1. MgPb3 (No. 187): RPBE cell volume V 126.3 Å³, number of atoms in the cell 4, volume per atom 31.58 Å³
2. Ca2Cu3Si (No. 166): LDA cell volume V (hexagonal axes, 18 atoms) 288.2 Å³
3. Ti2PdNiZn2In2 (No. 115): r2SCAN cell volume V 125.6 Å³, number of formula units Z 1
4. Hf2ZrTiO8 (No. 38): PBEsol cell volume V 256.8 Å³, number of formula units Z 2
5. YCo4Ga (No. 216): r2SCAN cell volume V (24 atoms) 336.2 Å³
6. Au2ZnGeS4 (I-42m): vdW-DF-cx cell volume V (16 atoms) 344.7 Å³
7. In2SnMoO8 (Cmmm): WC cell volume V 302.6 Å³, number of atoms in the cell 24, volume per atom 12.61 Å³
8. barium manganese fluoride (BaMnF4) (No. 36): PBE cell volume V 396.5 Å³, number of formula units Z 4